- TaVO5 (space group Pnma): r2SCAN+U, of the electrons alone, at long wavelengths optical birefringence 0.032, refraction index 2.093
- HgZn2S3 (space group Fdd2): r2SCANh, of the electrons alone, at long wavelengths optical birefringence 0.021, refraction index 2.444